First-principles data

According to r2SCAN meta-GGA, intermetallic HfSc$_2$Pt$_2$Ag$_3$ (Amm2) (at a pressure of 5 GPa) has a maximum first-shell bond length around hafnium of 2.695 Å and a dilatation ΔV/V of -3.845 %.